Simulation summary

- sodium hydrogen fluoride in R-3m, n-type carriers: HSE06 + spin-orbit coupling Seebeck coefficient (1e+18 cm⁻³ doping, 300 K) -433 μV/K, Seebeck coefficient (1e+19 cm⁻³ doping, 300 K) -240 μV/K, Seebeck coefficient (1e+20 cm⁻³ doping, 300 K) -83 μV/K
- Cu2Al2Te3Se in C2: r²SCAN+rVV10 r2SCAN-BTE phonon thermal conductivity at 300 K, maximised over all directions 8.72 W m⁻¹ K⁻¹
- Y3ScS6 in R-3: DFT-r2SCAN mean on-site force constant Φii of Y 134 N/m, mean on-site force constant Φii of Sc 135 N/m, mean on-site force constant Φii of S 112 N/m
- ZB indium(III) arsenide, Al at an interstitial site: r²SCAN+rVV10 with HSE06 band edges (remark: further charges may be stable) no. of unpaired e⁻ (charge +3) 0.00, no. of unpaired e⁻ (charge +2) 1
- BaO-terminated BaZrO3(001) with a NiAl(110) overlayer: r²SCAN+rVV10 (remark: this method failed a lab check: a work of adhesion's change between two substrates) interface separation energy 0.860 J m-2, work of adhesion (capped at twice the metal surface energy) 0.864 J m-2, wetting angle 125 °
- CsMnZrS3 in Cmcm: DFT-HSE06 computed E_gap 0.0 eV
- RbBe2InF8 in C2/m: DFT-r2SCAN electron effective mass me* along the b direction 0.76 m_e, electron effective mass me* along the a direction 0.84 m_e, electron effective mass perpendicular to the ab plane 1.4 m_e
- Sc2Fe3Ru in P63/mmc: DFT-r2SCAN ρ_calc 6.56 g/cm3
- Pm-3m PbTiO3(110) on Pm-3m BaSnO3(100), fit 4: r²SCAN+rVV10 work of separation per unit area 1.39 J m-2, minimum atom–atom distance between film and substrate 2.04 Å, interfacial dipole -0.467 eV
- alpha-SrGe(PO4)2, mobile holes (h⁺): r²SCAN + spin-orbit coupling Seebeck coefficient (1e+18 cm⁻³ doping, 300 K) 634 μV/K, Seebeck coefficient (1e+19 cm⁻³ doping, 300 K) 437 μV/K, Seebeck coefficient (1e+20 cm⁻³ doping, 300 K) 247 μV/K, Seebeck coefficient (1e+21 cm⁻³ doping, 300 K) 104 μV/K
- Ta2S in Pbcm: DFT-r2SCAN ρ_calc 12.41 g/cm3, formation energy with respect to competing phases 27 meV/atom, atomization energy per atom 7.00 eV/atom, DOS at the Fermi level 0.33 per eV per atom
- Mg2SeBr2 in R-3m: r²SCAN+rVV10 effective mass of holes in the a–b plane 0.83 m_e
- MgNb2O6 in P21/c, at 600 K: DFT-r2SCAN ω at 50% κph accumulation 73 cm^-1, ω at 90% κph accumulation 297 cm^-1
- TiSn9O20 in C2/m, Nb incorporated on the Ti sublattice: r²SCAN with HSE06 band edges (remark: further charges may be stable; Its formation energy is below zero at every Fermi level, so either the crystal takes up this defect in bulk, or a competing phase that would limit it isn't listed) 0–0 transition energy for hole capture starting from charge state 0 2.64 eV, E_rel (h⁺ capture at q = 0) 0.74 eV, average phonon energy for hole capture in charge state 0 79 meV, lower bound on the Huang–Rhys factor S for hole capture in charge state 0 9.3, Eem (radiative h⁺ capture, initial charge 0) 1.90 eV
- La2ScNi9 in R-3m: SevenNet-0 (machine-learned potential) bulk modulus B 127 GPa
- Pt2ZrGa in Cmcm, isolated Si solute atom: DFT-r2SCAN (remark: it replaces Ga; with a chemical potential of -0.72 eV for the replaced atom) solution energy relative to the elemental solute -1.02 eV
- Cs3Bi2Br6Cl3 in P-3m1: r²SCAN + spin-orbit coupling r2SCAN Eg w/ SOC 2.05 eV
- NaPO3NH3 in P63, H vacancy: r²SCAN with HSE06 band edges (+1/0) thermodynamic transition level above the valence band edge 1.28 eV, donor ionization energy (+1/0) 5.79 eV, acceptor ionization energy (0/-1) 2.32 eV, (0/-1) thermodynamic transition level below the conduction band edge 4.75 eV
- InGaAl2N3P in Imm2: DFT-PBEsol formation energy -0.5 eV/atom
- C4H9NOS2 in P-1: r²SCAN+rVV10 mean atomic volume 10 Å³/atom
- TiMoGe4 in C2/m: DFT-r2SCAN 400–700 nm absorption cross section per volume of a sphere in water in the small-particle limit 8.8 μm²/μm³, 700–1350 nm absorption cross section per volume of a sphere in water in the small-particle limit 4.2 μm²/μm³
- fcc Co(100)/orthorhombic perovskite BaTiO3(100): r²SCAN+rVV10 minimum atom–atom distance between film and substrate 1.96 Å, interfacial dipole -0.15 eV
- TaCoAu in I4mm: DFT-r2SCAN Drude plasma frequency 1.56 eV, rms electron group velocity at EF 2.74 ×10⁵ m/s, bulk resistivity × electron mean free path 58.0 ×10⁻¹⁶ Ω m², min. plasma freq. 1.18 eV, maximum plasma frequency 1.71 eV, resistivity scaling figure of merit ρλ for the best axis 49.3 ×10⁻¹⁶ Ω m²
- hcp Ag in P63/mmc, +1% biaxial strain in the (11-20) plane: DFT-HSE06 minimum optical phonon frequency ω_min at the Γ point (imaginary modes negative) 64.21 cm^-1